DFT results

formula & symmetry & case & theory & remark & result \\
\hline
GaInIr$_{2}$Fe$_{2}$Ti$_{2}$ & P$\bar{4}$m2, tetragonal & - & r²SCAN & - & states at the Fermi level per eV per atom of its element (Ga 4p) 0.16 \\
Rh$_{3}$GdB & Pm$\bar{3}$m, cubic & 155Gd Mössbauer spectrum & r²SCAN & - & isomer shift against a source in SmPd3 (Gd) 0.12 mm/s; quadrupole coupling (Gd) 0.00 mm/s \\
Ba$_{4}$B$_{11}$O$_{20}$F & Cmc2$_{1}$, orthorhombic & - & r²SCAN & - & field gradient Vzz (F) -0.50 ×10²¹ V/m²; field gradient's asymmetry (F) 0.94 \\
PrNa$_{2}$KCl$_{6}$ & R3, rhombohedral & - & r2SCAN+rVV10 & 4f levels left out & energy above hull 63 meV/atom; density 2.57 g/cm³ \\
CrMnLaO$_{6}$ & P$\bar{3}$1c, trigonal & - & r2SCAN+U shifted to the HSE06 gap & - & computed onset above band gap 0.19 eV; onset of direct absorption at 10 per μm 2.39 eV; direct absorption at 589 nm 0.00 per μm; efficiency of an ideal solar cell 0.5 μm thick by direct absorption 17.2 % \\
yttrium scandate & Pnma, orthorhombic & magnesium substituting for scandium & r2SCAN with HSE06 band edges & - & transition level above valence band (0/-1) 0.77 eV; transition level below conduction band (0/-1) 5.56 eV \\
ZnSr$_{2}$SbP & P2$_{1}$/m, monoclinic & interstitial hydrogen atom, optimal growth conditions for forming the defect & r2SCAN+rVV10 with HSE06 band edges & - & formation energy with Fermi level at valence band top (charge +1) 0.80 eV; formation energy with Fermi level at valence band top (charge -1) 1.17 eV \\
PaTl$_{2}$Br$_{6}$ & P2$_{1}$/c, monoclinic & - & r2SCAN+rVV10 & - & rms displacement at 298 K (Br, a) 0.202 Å; rms displacement at 298 K (Br, b) 0.204 Å; rms displacement at 298 K (Br, c) 0.191 Å \\
tungsten disulfide & R$\bar{3}$m, rhombohedral & - & r2SCAN-L & - & density of states within about 0.2 eV of the Fermi level 0.410 states/eV per atom; mean Fermi velocity 4.421 10⁵ m/s \\
cesium antimony iodide & P$\bar{3}$m1, trigonal & lattice parameters and atomic positions from r2SCAN+rVV10 & HLE17 & - & computed least direct gap 1.81 eV \\
Nb2Ru2In & Cmcm & - & r²SCAN & - & computed band gap 0.00 eV \\
Zn$_{4}$NbTi$_{3}$ & Pmmm, orthorhombic & - & r²SCAN & - & electrons per atom (filled shells, Ti 3d) 3.2; band centre from the Fermi level (filled shells, Ti 3d) -1.55 eV; electrons per atom (filled shells, Nb 4d) 4.9; band centre from the Fermi level (filled shells, Nb 4d) -2.07 eV; electrons per atom (filled shells, Zn 3d) 9.9; band centre from the Fermi level (filled shells, Zn 3d) -7.48 eV \\
Zr$_{3}$GeTe$_{3}$ & I4$_{1}$32, cubic & - & r2SCAN+rVV10 & - & shear modulus 46.4 GPa; Young's modulus 114 GPa; Poisson ratio 0.23; density 6.74 g/cm³; hydrostatic bulk modulus 68.9 GPa; universal anisotropy index 0.74 \\
IrY$_{4}$Se$_{3}$ & Cmmm, orthorhombic & - & r²SCAN & - & elastic constant (C11) 112 GPa; elastic constant (C12) 33.9 GPa; elastic constant (C13) 65.6 GPa; elastic constant (C22) 142 GPa; elastic constant (C23) 31.3 GPa; elastic constant (C33) 128 GPa \\
Ga6PSb5 & Pm & neutral Sb vacancy (site 2 of 5), 24-atom cell, from the pure elements & HSE06 & doubtful: it includes the strain energy of another functional's geometry & defect formation energy 2.88 eV \\
CsHgPdF5 & Imma & - & r²SCAN & - & mean electron mass 1.60 electron masses \\
In$_{3}$BaGe & I4mm, tetragonal & - & r²SCAN & - & electrons per atom (filled shells, Ge 4s) 1.4; band centre from the Fermi level (filled shells, Ge 4s) -8.71 eV; electrons per atom (filled shells, Ge 4p) 3.0; band centre from the Fermi level (filled shells, Ge 4p) -3.15 eV \\
AlNbZr & P4/nmm, tetragonal & - & r²SCAN & - & volume 19.4 Å³ per atom \\
In$_{2}$Pd$_{4}$YSr & P$\bar{6}$m2, hexagonal & - & r²SCAN & - & absorption of a small sphere in water (400 to 700 nm) 31 μm²/μm³; absorption of a small sphere in water (700 to 1350 nm) 5.0 μm²/μm³ \\
Fd-3m MgAl2O4(110) on Amm2 KNbO3(010) & - & - & r2SCAN+rVV10 with HSE06 band edges & - & valence offset (film less substrate) -0.11 eV; conduction offset (film less substrate) 3.86 eV \\
WIrSe$_{5}$ & P2$_{1}$, monoclinic & - & r2SCAN+rVV10 & - & density 8.13 g/cm³; energy above competing phases 94 meV/atom; cohesive energy 4.58 eV/atom \\
vertical HfS$_{2}$/BiOI heterostructure of monolayers & - & - & r2SCAN+rVV10 & - & binding energy 12.4 meV/Å²; spacing 3.55 Å; interface dipole 0.0842 eV \\
InRh$_{2}$Y$_{5}$ & I4/mcm, tetragonal & - & r²SCAN & - & electrons outside the atoms per formula unit 0.04 \\
(0001)-oriented InSiTe surface & R$\bar{3}$m, rhombohedral & top layer Te, then In & r2SCAN+rVV10 & - & computed gap at face 0.61 eV \\